Simulation summary

Compound, Space group, Theory, Result
tetragonal AgMg2GaO4, I-42m, DFT-PBEsol, cell volume V 201.4 Å³; number of atoms in the cell 16; volume per atom 12.59 Å³
trigonal Sr2In6Pb, P-3m1, MACE-MPA-0 (machine-learned potential), conventional cell volume 277.2 Å³; number of formula units Z 1
tetragonal Mn5Ir3N, P4/mmm, DFT-r2SCAN, cell volume (Z = 1) 113.9 Å³
hexagonal ZrFe3B2, P6/mmm, DFT-PBEsol, unit cell volume 61.57 Å³; number of atoms in the cell 6
monoclinic SrNi3Cu9, C2/m, DFT-r2SCAN, volume of the conventional unit cell (26 atoms) 338.5 Å³; volume per atom 13.02 Å³
Y2Ag3Pt3P2, Fmm2, WC, conventional cell volume (Z = 4) 726.7 Å³; volume per atom 18.17 Å³
Al2WO6, Pbcn, r²SCAN+U, conventional cell volume 341.6 Å³; number of formula units Z 4; volume per atom 9.490 Å³
Ti4Fe9Ga3, Pm-3m, DFT-r2SCAN, unit cell volume (16 atoms) 210.4 Å³; volume per atom 13.15 Å³
monoclinic W3SiGe5, C2, HISS+SOC, cell volume 259.3 Å³; number of atoms in the cell 18
orthorhombic K2NaAuO2, Ibam, r²SCAN+rVV10, volume of the conventional unit cell (Z = 4) 428.2 Å³
monoclinic K2SrZn2S4, C2/m, PET-OMat-S (machine-learned potential), cell volume V (18 atoms) 474.4 Å³
rutile GeO2, P42/mnm, MACE-MPA-0 (machine-learned potential), unit cell volume (Z = 2) 58.37 Å³
LaPtSb, P3m1, DFT-HSE06, conventional cell volume 76.07 Å³; number of formula units Z 1; volume per atom 25.36 Å³
Mg4S2SeTe, Pm, vdW-DF3-opt1, cell volume V 206.3 Å³; number of formula units Z 1
InI, Fm-3m, WC, volume of the unit cell 312.7 Å³; number of atoms in the cell 8; volume per atom 39.09 Å³
HfZrGe2O8, I-4, DFT-PBEsol, volume of the conventional unit cell (24 atoms) 248.2 Å³; volume per atom 10.34 Å³
triclinic K4PbO4, P-1, DFT-r2SCAN, unit-cell volume 374.9 Å³; number of formula units Z 2
trigonal BeTa2Se2, P-3m1, optB86b-vdW, unit-cell volume (5 atoms) 92.35 Å³
monoclinic ZrTi4Ir, C2/m, PET-OMat-S (machine-learned potential), cell volume V (12 atoms) 208.4 Å³; volume per atom 17.36 Å³
rhombohedral Ag3TiF7, R3m, DFT-PBEsol, "unit-cell volume (hexagonal axes, Z = 3) 429.3 Å³"
monoclinic Mn2CN2O2, C2/m, rev-vdW-DF2, unit cell volume 143.3 Å³; number of atoms in the cell 14
monoclinic Zn2SnSeS3, Cm, DFT-r2SCAN, volume of the conventional unit cell 327.0 Å³; number of atoms in the cell 14
orthorhombic SrCa2V2O7, Cmcm, PBE+U, volume of the conventional unit cell (48 atoms) 592.3 Å³
cubic ThRuTe, F-43m, DFT-r2SCAN, cell volume V 298.2 Å³; number of formula units Z 4
monoclinic Sc4TiVPt6, C2/m, r²SCAN+rVV10, unit cell volume 400.1 Å³; number of atoms in the cell 24
orthorhombic MoO3, P212121, DFT-r2SCAN, volume of the conventional unit cell (16 atoms) 218.9 Å³; volume per atom 13.68 Å³
tetragonal Zr4CN3, I4/mmm, DFT-PBEsol, unit cell volume 192.5 Å³; number of atoms in the cell 16; volume per atom 12.03 Å³
trigonal NiCuAl, P3m1, DFT-r2SCAN, cell volume (Z = 1) 36.29 Å³
CaHf2Ir2, I4/mmm, PET-OMat-S (machine-learned potential), unit cell volume 222.5 Å³; number of atoms in the cell 10
rhombohedral Nb3V3IrAu, R3, DFT-r2SCAN, unit cell volume (hexagonal axes) 375.2 Å³; number of atoms in the cell 24
monoclinic Na3Cu2AuC6, C2/m, DFT-PBEsol, unit cell volume 413.3 Å³; number of atoms in the cell 24; volume per atom 17.22 Å³
orthorhombic BaSrAu2Sn2, Imm2, DFT-PBEsol, volume of the conventional unit cell 693.4 Å³; number of atoms in the cell 24